Calculated properties

1. CdO₆PbY₂ [R3, rhombohedral]: r2SCAN splitting of the top two valence bands 0.00 eV
2. C2H5CuINS [P31c]: r²SCAN+rVV10 splitting of the top two valence bands 0.00 eV
3. Br₉CdCs₃Pb₂ [P3̄m1, trigonal]: r²SCAN+rVV10 splitting of the top two valence bands 0.60 eV
4. Ba₃Cl₄F₄Sr [P4mm, tetragonal]: r2SCAN splitting of the top two valence bands 0.00 eV
5. C₄H₈Cd₃N₆O₁₀S₂ [P2₁/c, monoclinic]: r²SCAN+rVV10 splitting of the top two valence bands 0.00 eV
6. CdCl2-type cadmium dibromide [R3̄m, rhombohedral]: r²SCAN+rVV10 splitting of the top two valence bands 0.00 eV
7. LiMgO₄Sb [Imma, orthorhombic]: r2SCAN splitting of the top two valence bands 0.07 eV
8. C10H24N2O2 [P21]: r²SCAN+rVV10 splitting of the top two valence bands 0.00 eV
9. BBaF₂InO₃ [P6₃/m, hexagonal]: r2SCAN splitting of the top two valence bands 0.00 eV
10. ordered Mg₀.₂₅Zn₀.₇₅O [Cm, monoclinic]: r2SCAN splitting of the top two valence bands 0.00 eV
11. Ba2CaWO6 [R-3]: r2SCAN splitting of the top two valence bands 0.00 eV
12. AuI₂Li [R3̄m, rhombohedral]: r²SCAN+rVV10 splitting of the top two valence bands 0.00 eV